First-principles data

monoclinic HfO2 [P21/c], La on Hf's site next to interstitial Cu / PBE0 / complex binding energy (La_Hf[0] + Cu_i[2+] ⇌ (La_Hf–Cu_i)[2+], isolated defects minus complex) 0.80 eV / complex binding energy (La_Hf[-] + Cu_i[2+] ⇌ (La_Hf–Cu_i)[+], isolated defects minus complex) 0.62 eV / complex binding energy (La_Hf[-] + Cu_i[+] ⇌ (La_Hf–Cu_i)[0], isolated defects minus complex) 0.42 eV / complex binding energy (La_Hf[-] + Cu_i[-] ⇌ (La_Hf–Cu_i)[2-], isolated defects minus complex) 0.12 eV